formula	space group	functional	remark	result
GeAs2Te4	R-3m	r2SCAN + SOC	The undoped crystal's own electrons and holes change the coefficient by 10 μV/K or more up to 10¹⁸ per cm³ at 300 K, up to 10¹⁹ at 600 K and up to 10²⁰ at 900 K, and the second set's often at heavier doping and lower temperature too. Those values, of which some even have their sign reversed, hang on the gap, and on giving electrons and holes the same relaxation time. r2SCAN usually makes a gap too narrow. HSE06 gives these bands a gap of 0.31 eV	thermoelectric power of the undoped crystal at room temperature with density-of-states scattering -65 μV/K
Ag3Sc2GeSe6	C2/m	r2SCAN	-	interband imaginary permittivity ε″ at 3 eV 10; interband imaginary permittivity ε″ at 5 eV 9.5
YGa2 (10-11) on top of BAs (110)	-	r2SCAN+rVV10	this method failed a lab check: work of separation	interface separation energy 1.58 J/m^2
CoGa (110) on top of Sm2O2Se (01-11)	-	r2SCAN+rVV10	this method failed a lab check: work of separation	interface separation energy 1.05 J/m^2